First-principles data

| formula | space group | method | remark | excess enthalpy over a mechanical mixture of I422 PbB2Se4 and I422 PbB2S4 [meV/atom] |
|---|---|---|---|---|
| PbB2SeS3 | C2 | CAM-B3LYP | doubtful: it includes the strain energy of another functional's geometry | 3.837 |